Al₂Ga₂La [I4/mmm]
functional: DFT-r2SCAN
unit cell volume: 202.7 Å³
number of formula units Z: 2